Computed values

Calculations on B2 WMo with vdW-DF2 yield a unit cell volume of 33.79 Å³, a number of formula units Z of 1 and a volume per atom of 16.89 Å³.

Calculations on hafnium disilicide (space group P6222) with r2SCAN+SOC yield a unit cell volume (Z = 3) of 143.7 Å³.

Calculations on SrSnSb2O8 (space group C2/m) with HSE yield a unit cell volume of 379.1 Å³ and a number of formula units Z of 2.

With HSE, we obtain for NiPd5C2 (space group C2) a unit cell volume of 200.2 Å³ and a number of atoms in the cell of 16.

Calculations on Ti2MoCu (space group P4/mmm) with r²SCAN yield a unit cell volume (4 atoms) of 60.29 Å³.

Calculations on Rb2Sr2IrO6 (space group C2/m) with r²SCAN yield a unit cell volume of 409.0 Å³, a number of formula units Z of 2 and a volume per atom of 18.59 Å³.

With r2SCAN+D3(BJ), we obtain for tin diselenide (space group P63/mmc) a unit cell volume (6 atoms) of 149.4 Å³.

Calculations on In2CoNiSb2 (space group R3m) with GGA-PBEsol yield a unit cell volume (hexagonal axes, Z = 3) of 347.5 Å³.

Calculations on CaAg5In7 (space group Imm2) with r²SCAN yield a unit cell volume of 568.4 Å³ and a number of atoms in the cell of 26.

With r2SCAN+U, we obtain for Co3(SeO3)3·H2O (space group P-1) a unit cell volume (Z = 2) of 460.8 Å³ and a volume per atom of 12.80 Å³.

With PET-OMat-S (machine-learned potential), we obtain for RuRh3Au4 (space group C222) a unit cell volume of 254.1 Å³, a number of atoms in the cell of 16 and a volume per atom of 15.88 Å³.

Calculations on U2NiC2 (space group I4/mmm) with r²SCAN yield a unit cell volume of 145.8 Å³ and a number of atoms in the cell of 10.

With r²SCAN, we obtain for PdSnGe (space group P3m1) a unit cell volume of 1587 Å³ and a number of formula units Z of 25.

Calculations on Na3Sr2Th3F18 (space group I-43m) with r²SCAN yield a unit cell volume of 1514 Å³ and a number of formula units Z of 4.

With SevenNet-l3i5 (machine-learned potential), we obtain for BeLiVO4 (space group I-4) a unit cell volume of 163.1 Å³, a number of atoms in the cell of 14 and a volume per atom of 11.65 Å³.

Calculations on Au2Ag4Cl5Br (space group P3m1) with PET-OMAD-S (machine-learned potential) (remark: doubtful: it relaxed to a cell whose proportions differ from the given one's by over 8%) yield a unit cell volume of 297.2 Å³ and a number of formula units Z of 1.